DFT results

Compound, Space group, Theory, Remark, Magnetic moment [μ_B/atom]
Mo3RbSe3, No. 176, r²SCAN+rVV10, -, 0.00
IrY6I10, No. 2, r²SCAN+rVV10, -, 0.06
La4Zn5P, P-1, r²SCAN, the magnetic order is undecided, 0.01
FeN3H9F3, No. 14, r²SCAN+U+rVV10, -, 0.00
L12 LuPt3, Pm-3m, PBE+D3, -, 0.00
Mg3Co2Ga, Fd-3m, r²SCAN, -, 0.20
CdPbBr4, No. 13, r²SCAN+rVV10, -, 0.00
Ni4Ru, No. 166, r²SCAN+rVV10, doubtful, 0.64